Computed values

| crystal | symmetry | case | theory | remark | formation energy of a pair of neighbouring anti-site defects [eV] |
|---|---|---|---|---|---|
| CoPt3 | Pm-3m | Co and Pt on each other's sites, charge: 0 | r2SCAN meta-GGA | - | 0.56 |
| NbO₂ | #88 | Nb–O exchange defect, charge: 0 | r2SCAN meta-GGA | ends as another defect, in which an exchanged atom lies far from the site that it was given | 9.54 |
| VNb₃S₆ | #182 | Nb–V exchange defect, charge: 0 | r2SCAN meta-GGA | - | 1.60 |
| Mg5In2 | Ibam | In and Mg on each other's sites, charge: 0 | r2SCAN meta-GGA | - | 0.80 |
| ordered Mg₀.₅Cd₀.₅O | #166 | Cd–Mg exchange defect, charge: 0 | r2SCAN meta-GGA | - | 0.44 |